Calculated properties

Within vdW-DF3-opt2, cubic CdRhIrTi (F-43m, cubic) is found to have a unit cell volume of 246.4 Å³, a number of formula units Z of 4 and a volume per atom of 15.40 Å³.